First-principles data

| Compound | Space group | Case | Method | Result |
|---|---|---|---|---|
| BeK₄As₂ | R3̄m | - | PBEsol, with HSE06's band energies | acoustic-phonon resistivity share ρac/ρ for electrons (nearest 5%) 0.00 %; τm (electrons) 16 fs; best-axis electron mobility from a full-matrix-element calculation 99 cm² V⁻¹ s⁻¹; absolute value of the Seebeck coefficient S at n = 10¹⁸ cm⁻³ (n-type, same model) 330 μV/K; DOS effective mass m*d of electrons with HSE06 band energies 0.28 mₑ; μn in the basal plane of a hexagonal, trigonal or tetragonal structure 99 cm² V⁻¹ s⁻¹ |
| BeSiP2 | I-42d | - | PBEsol, with HSE06's band energies | acoustic-phonon resistivity share ρac/ρ for electrons (nearest 5%) 35 %; τm (electrons) 110 fs; best-axis electron mobility from a full-matrix-element calculation 560 cm² V⁻¹ s⁻¹; absolute value of the Seebeck coefficient S at n = 10¹⁸ cm⁻³ (n-type, same model) 440 μV/K; DOS effective mass m*d of electrons with HSE06 band energies 0.87 mₑ; percentage of hole resistivity due to acoustic phonon scattering (rounded to the nearest 5%) 30 % |
| spinel Rh₂CdO₄ | - | - | PBEsol, with HSE06's band energies | acoustic-phonon resistivity share ρac/ρ for electrons (nearest 5%) 5 %; τm (electrons) 42 fs; best-axis electron mobility from a full-matrix-element calculation 110 cm² V⁻¹ s⁻¹; absolute value of the Seebeck coefficient S at n = 10¹⁸ cm⁻³ (n-type, same model) 530 μV/K; DOS effective mass m*d of electrons with HSE06 band energies 1.97 mₑ; μ(m*_DOS/m0)^(3/2) for electrons 310 cm² V⁻¹ s⁻¹ |
| GaS | R3m | carriers: electrons | PBEsol, with HSE06's band energies | acoustic-phonon resistivity share ρac/ρ for electrons (nearest 5%) 15 %; DOS effective mass m*d of electrons with HSE06 band energies 1.25 mₑ |